Simulation summary

Within DFT-HSE06, Mg2PdSn [Pmmn] is found to have a calculated band gap of 0.00 eV.
Within r2SCAN+rVV10, trigonal CrSe$_2$ [No. 164] (remark: without LO-TO splitting) is found to have a highest phonon wavenumber at q = 0 (without LO–TO splitting) of 261 cm⁻¹.
Within DD-r2SCANH, orthorhombic Al$_3$PSb$_2$ [No. 44] (+4.5% biaxial strain in (001), no Poisson relaxation) is found to have a calculated band gap of 1.56 eV.
tetragonal AgAuAl$_2$Te$_4$ [No. 82] was studied in r2SCAN+rVV10, where its volume equals 29.9 Å^3/atom.
monoclinic V$_2$W$_2$Al [No. 12] was studied in DFT-r2SCAN, where its net magnetization equals 0.00 μB/atom.
An Al substitutional on Zn in orthorhombic Zn$_2$SnO$_4$ [No. 65] was studied in DFT-HSE06, where its (0/+) thermodynamic transition level above the valence band edge equals 2.47 eV and its donor ionization energy (0/+) equals 0.01 eV.
rhombohedral RbCeS$_2$ [No. 166] (under +2.25% shear between [11$\bar{2}$0] and [0001]) was studied in r2SCAN+SOC, where its net magnetization equals 0.25 μB/atom.
monoclinic ScGa$_2$Cl$_5$ [No. 15] was studied in r2SCAN+rVV10, where its energy offset between the first and second valence bands equals 0.06 eV.
Within HSE06+BSE, SrCoO6Br [P312] is found to have a lowest direct exciton binding energy of 1.074 eV and a lowest bright exciton energy of 2.151 eV.
tetragonal MnFe$_3$SiB$_4$ [No. 105] was studied in DFT-r2SCAN, where its volume equals 8.4 Å^3/atom.
amorphous Hf$_{0.7}$Si$_{0.3}$O$_x$N$_y$ (N/(N+O) = 0.5) was studied in r2SCAN+rVV10 (remark: a learned potential made the glass; this method failed its lab check; its conductivities tend to be low), where its κ$_{AF}$ at room temperature equals 0.708 W/mK and its thermal diffusivity D at room temperature equals 0.306 mm²/s.
triclinic YbSe$_4$Br$_6$ [No. 2] was studied in r2SCAN+rVV10, where its ytterbium 5d occupation number per atom equals 1.8, its ytterbium 4f occupation number per atom equals 13.4, its centroid of the occupied Yb 4f PDOS (E$_F$ = 0) equals -1.38 eV, its selenium 4p occupation number per atom equals 3.7, its bromine 4p occupation number per atom equals 5.3 and its centroid of the occupied Br 4p PDOS (E$_F$ = 0) equals -2.26 eV.
cubic MgPdPtZn [No. 216] was studied in DFT-r2SCAN, where its real dielectric function ε$_1$(633 nm) equals -8.6 and its ε″(633 nm) equals 11.
Within DFT-HSE06, Mg on Cu's site in Cu2CdGeSeS3 [Cm] is found to have a (0/+) thermodynamic transition level above the valence band edge of 1.40 eV and a donor ionization energy (0/+) of 0.01 eV.
Within DFT-PBEsol, trigonal RbCrS$_2$O$_8$ [No. 147] (under +1.2% shear between [0001] and [1$\bar{1}$00]) is found to have a calculated band gap of 1.98 eV.
Within DFT-HSE06, rhombohedral K$_7$SrY$_2$B$_{15}$O$_{30}$ [No. 155] is found to have a calculated smallest direct band-gap energy E$_g$,dir of 6.26 eV and a calculated fundamental gap including spin–orbit effects of 6.22 eV.